amorphous In–Ga–Zn–O (14.3 at.% In, 14.3 at.% Ga, 14.3 at.% Zn and 57.1 at.% O), Se-for-In substitution; HSE (remark: this method missed its lab check; a learned potential made the glass; only 3 of 6 sites gave a value; often inside a band); std. dev. over sites, vertical level vs. VBM, +2 → +3: 0.25 eV; std. dev. over sites, vertical level vs. VBM, +1 → +2: 0.10 eV
amorphous La2Si2O7, interstitial C; HSE (remark: this method missed its lab check; a learned potential made the glass); std. dev. over sites, vertical level vs. VBM, 0 → -1: 0.50 eV; std. dev. over sites, vertical level vs. VBM, -1 → 0: 0.26 eV; std. dev. over sites, vertical level vs. VBM, -1 → -2: 0.19 eV; std. dev. over sites, vertical level vs. VBM, -2 → -1: 1.00 eV; std. dev. over sites, vertical level vs. VBM, -3 → -2: 0.54 eV; std. dev. over sites, vertical level vs. VBM, -3 → -4: 0.42 eV